tetragonal Ni₇InP₂ (I4/mmm, No. 139); r2SCAN; dNN(Ni–P) 2.20 Å; dNN(Ni–In) 2.59 Å
orthorhombic Y₂As (Cmcm, No. 63); r2SCAN+rVV10; dNN(Y–As) 2.86 Å
monoclinic TlCuSbTe₃ (P2₁/m, No. 11); r2SCAN+rVV10; first-neighbor distance r(Cu–Cu) 2.55 Å; dNN(Cu–Te) 2.60 Å; dNN(Sb–Te) 3.00 Å; dNN(Tl–Te) 3.38 Å
C8H18O12U (P-1); r2SCAN+rVV10; dNN(H–O) 0.98 Å; dNN(H–C) 1.09 Å; dNN(C–O) 1.23 Å; dNN(U–O) 1.77 Å
monoclinic Hf₂AlGe (P2₁/m, No. 11); r2SCAN; dNN(Al–Ge) 2.52 Å; dNN(Hf–Al) 2.76 Å; dNN(Hf–Ge) 2.76 Å
AcON (C2/m); r2SCAN; first-neighbor distance r(N–N) 1.25 Å; dNN(Ac–O) 2.48 Å
tetragonal RhIr₃ (I4/mmm, No. 139); r2SCAN; first-neighbor distance r(Ir–Ir) 2.71 Å; dNN(Rh–Ir) 2.71 Å
monoclinic GeTe₂O₆ (C2/c, No. 15); r2SCAN; dNN(Ge–O) 1.74 Å; dNN(Te–O) 1.88 Å
orthorhombic Hf₂ZrFeCu₂Al₃ (Amm2, No. 38); r2SCAN; dNN(Cu–Al) 2.48 Å; dNN(Fe–Al) 2.54 Å; dNN(Hf–Fe) 2.63 Å; dNN(Zr–Fe) 2.67 Å
cubic Fe₇Ir (Im-3m, No. 229); r2SCAN; first-neighbor distance r(Fe–Fe) 2.51 Å; dNN(Fe–Ir) 2.51 Å
cubic UPb₃ (Pm-3m, No. 221); r2SCAN; dNN(U–Pb) 3.44 Å
orthorhombic Ni₆GeSb (Pmm2, No. 25); r2SCAN; dNN(Ni–Ge) 2.49 Å; first-neighbor distance r(Ni–Ni) 2.49 Å; dNN(Ni–Sb) 2.55 Å